Computed values

Calculations on a hafnium interstitial (Hf_i) in ordered Hf0.5Zr0.5O2 in No. 4 with HSE06 (remark: further charges may be stable) yield a (+/0) CTL above the VBM of 4.31 eV and a (+/0) CTL below the CBM of 1.43 eV. With r²SCAN, we obtain for CaNi4P2 in P42/mnm an E_f of -0.72 eV atom⁻¹.